Na₃SF (Im-3) was studied in r2SCAN, where its unit cell volume equals 673.6 Å³ and its number of formula units Z equals 8.
CsRbCa₂P₂ (P4mm) was studied in PET-OMat-S (machine-learned potential), where its unit cell volume equals 207.0 Å³ and its number of formula units Z equals 1.
Within PBE, Ca₃Hg₃As₂P (P-6) is found to have a unit cell volume (Z = 1) of 219.6 Å³ and a volume per atom of 24.40 Å³.
Within PBE, InAlPSb (R3m) is found to have a unit cell volume (hexagonal axes) of 338.6 Å³ and a number of formula units Z of 3.
Within r2SCAN+rVV10, Mg₃BiSb (P-1) is found to have a unit cell volume (Z = 2) of 301.9 Å³.
CuAgSe4O10 (P-1) was studied in vdW-DF-C09, where its unit cell volume equals 220.8 Å³ and its number of atoms in the cell equals 16.
Within r2SCAN+D3(BJ), C₆H₄ClNO (P2₁) is found to have a unit cell volume of 299.4 Å³ and a number of formula units Z of 2.
Within r2SCAN, Ta₄WRu (P4/mmm) is found to have a unit cell volume of 100.9 Å³ and a number of formula units Z of 1.
ordered Sn₀.₅Ge₀.₂₅Si₀.₂₅ (P-6m2) was studied in HSE06, where its unit cell volume equals 223.0 Å³ and its number of atoms in the cell equals 8.
MoWS4 (C2/m) was studied in PBE+D3(BJ), where its unit cell volume equals 417.1 Å³, its number of formula units Z equals 4 and its volume per atom equals 17.38 Å³.
HfTaNb₄N₆ (P-6m2) was studied in r2SCAN, where its unit cell volume equals 129.4 Å³, its number of atoms in the cell equals 12 and its volume per atom equals 10.79 Å³.
Within MS-B86bl, CuGaSeS (Cc) is found to have a unit cell volume (Z = 4) of 327.7 Å³.
Within r2SCAN, NiCo₃As₃S₅ (R3) is found to have a unit cell volume (hexagonal axes) of 523.4 Å³, a number of formula units Z of 3 and a volume per atom of 14.54 Å³.
CaTiTa₂V₂Co₂Ru₃Sb₆ (P3m1) was studied in PBEsol, where its unit cell volume equals 325.5 Å³ and its number of atoms in the cell equals 17.
AgTe5 (Cmcm) was studied in r2SCAN+rVV10, where its unit cell volume (Z = 4) equals 707.3 Å³.
Within r2SCAN, RbLuF₄ (P4/mbm) is found to have a unit cell volume of 227.6 Å³ and a number of atoms in the cell of 12.